formula & symmetry & functional & atomic volume [Å3/atom] \\
\hline
FeNiF6 & R-3 & r2SCAN & 11.6 \\